Simulation summary

## Cu2 Sc1 Zr1 (P4mm, No. 99)
HSE06 results
conventional cell volume: 70.20 Å³
number of atoms in the cell: 4

## F7 Mn1 P1 (Imma, No. 74)
r²SCAN+U results
conventional cell volume: 501.5 Å³
number of formula units Z: 4

## Br4 Ca1 I2 Th1 (C2, No. 5)
r²SCAN+D3(BJ) results
conventional cell volume (16 atoms): 621.0 Å³

## Ag1 Ba1 F7 Zr1 (Pnma, No. 62)
r²SCAN results
conventional cell volume (40 atoms): 587.6 Å³
volume per atom: 14.69 Å³

## Ge2 Sn1 Te3 (C2/m, No. 12)
PBE results
conventional cell volume (24 atoms): 697.0 Å³

## Ni5 Sn1 (Cmmm, No. 65)
PET-OMat-S (machine-learned potential) results
conventional cell volume (12 atoms): 146.1 Å³

## Au3 Na1 Te2 (P-3m1, No. 164)
HSE06 results
conventional cell volume (6 atoms): 191.9 Å³

## Au2 Sb2 Zn1 (I4/mmm, No. 139)
PBE results
conventional cell volume: 234.7 Å³
number of atoms in the cell: 10

## O2 W1 (P6_3/mmc, No. 194)
r²SCAN+rVV10 results
conventional cell volume: 67.98 Å³
number of atoms in the cell: 6

## θ-TaN (P-6m2, No. 187)
PET-OMAD-S (machine-learned potential) results
conventional cell volume (Z = 1): 21.27 Å³

## Ca2 Ni2 Zn1 (Immm, No. 71)
r²SCAN+rVV10 results
conventional cell volume (10 atoms): 186.5 Å³

## Al2 As3 In2 N1 (P3m1, No. 156)
r²SCAN results
conventional cell volume (8 atoms): 177.8 Å³
volume per atom: 22.22 Å³

## Li3BiH (Immm)
optB86b-vdW results
conventional cell volume: 345.8 Å³
number of atoms in the cell: 20
volume per atom: 17.29 Å³

## Bi1 I1 O2 Sr1 (Cmcm, No. 63)
SevenNet-0 (machine-learned potential) results
conventional cell volume: 482.2 Å³
number of atoms in the cell: 20

## C1 Ge2 O2 (I-4m2, No. 119)
SevenNet-0+D3(BJ) (machine-learned potential) results
conventional cell volume: 119.3 Å³
number of atoms in the cell: 10

## Pt2 Y1 Zn3 (Imm2, No. 44)
r²SCAN+SOC results
conventional cell volume: 200.0 Å³
number of formula units Z: 2